GdMg2Ni9 in R-3m was studied in DFT (r2SCAN), where its net moment equals 3.82 μB/formula unit.
Within DFT (r2SCAN), Mg3Ti6C2N7 in I4_1/a is found to have a total magnetic moment of 0.00 μB/formula unit.
Within PBEsol+SOC, Rb2LiCrI6 in P-3m1 (remark: other calculations of this phase find no net moment) is found to have a net moment per formula unit of 3.01 μB.
FePt2 in P-3m1 was studied in PW91 (remark: another spin order may be lower), where its magnetic moment equals 3.64 μB/formula unit.
TaMn2Si in Fm-3m was studied in DFT (r2SCAN), where its total magnetic moment equals 1.0 μB per formula unit.
Y5Ru2O12 in C2/m was studied in DFT (PBEsol) (remark: other calculations of this phase find no net moment), where its magnetic moment per formula unit equals 4.92 μB.
Within DFT (r2SCAN), MnFe2Ni5 in Cmmm (remark: another spin order may be lower) is found to have a total spin moment of 13.00 μB per formula unit.
Fe6Cd2CN in P4/mmm was studied in DFT (PBE) (remark: another spin order may be lower), where its total spin moment per formula unit equals 12.39 μB.
Ca2LaRuO6 in P-1 was studied in MS-B86bl (remark: not the ground state), where its magnetic moment equals 3.0 μB/formula unit.
Within DFT (PBE), Ru2CoNi in Pmmm (remark: doubtful; another spin order may be lower) is found to have a total magnetic moment of 1.41 μB/formula unit.
Within DFT (r2SCAN), BaPH in R3m is found to have a total magnetic moment per formula unit of 0.00 μB.
Pd2Be17 in P-6m2 was studied in DFT (r2SCAN), where its net moment equals 0.00 μB/formula unit.
Ba2BiCoO6 in I4/mmm was studied in r2SCAN+U, where its magnetic moment equals 0.00 μB per formula unit.
Within PBE+U, MgMn7O12 in R-3 (remark: another spin order may be lower) is found to have a total magnetic moment per formula unit of 27.0 μB.
Within hybrid DFT (HSE06), RaSi3O7 in P2_1 is found to have a net moment per formula unit of 0.00 μB.
Within r2SCAN+rVV10, Li2Mo3S4 in P1 is found to have a net moment of 0.00 μB/formula unit.